Hydrogen in an interstitial position (H_i) in rhombohedral SbI3 (growth conditions most conducive to defect formation) was studied in r2SCAN+rVV10 with HSE06 band edges, where its defect formation energy with EF halfway between the VBM and CBM equals 1.79 eV.
A vanadium atom occupying a copper lattice site in cubic Tb3Cu3Sb4 [I-43d] (growth conditions most conducive to defect formation) was studied in r2SCAN with HSE06 band edges (remark: further charges may be stable), where its defect formation energy with EF halfway between the VBM and CBM equals 2.19 eV.
Ag vacancy in BaLaAgSe2S [Cmcm] (in the growth that favours it most) was studied in r2SCAN+rVV10 with HSE06 band edges (remark: further charges may be stable), where its defect formation energy with EF halfway between the VBM and CBM equals 0.27 eV.
Within r2SCAN+rVV10 with HSE06 band edges, Ho on Sr's site in BaSr2As2 [P-3m1] (in the growth that favours it most) is found to have a defect formation energy with EF halfway between the VBM and CBM of 0.28 eV.
Al on Si's site in Y3CuSiS7 [P63] (in the growth that favours it most) was studied in r2SCAN with HSE06 band edges (remark: further charges may be stable), where its defect formation energy with EF halfway between the VBM and CBM equals -0.08 eV.
Within r2SCAN+rVV10 with HSE06 band edges, an oxygen atom occupying a tellurium lattice site (O_Te) in monoclinic InSiTe3 [C2/m] (8j position, fractional coordinates 0.24, 0.17, 0.74, at the defect's most favourable allowed chemical potentials) is found to have a defect formation energy with EF halfway between the VBM and CBM of 2.23 eV.
A sulfur interstitial (S_i) in monoclinic SrCa5S6 [C2/m] (growth conditions most conducive to defect formation) was studied in r2SCAN with HSE06 band edges, where its defect formation energy with EF halfway between the VBM and CBM equals 1.69 eV.
A magnesium atom occupying a lanthanum lattice site (Mg_La) in orthorhombic La4Bi2S9 [Pnma] (4c position, (x, y, z) = (0.32, 0.25, 0.27), growth chemical potentials minimizing the defect's E_form) was studied in r2SCAN+rVV10 with HSE06 band edges, where its defect formation energy with EF halfway between the VBM and CBM equals 1.26 eV.